DFT results

## A15 V3Sn (Pm-3n)
r²SCAN results
near-Fermi-level density of states (DOS, window half-width ≈ 0.4 eV): 1.275 states/eV per atom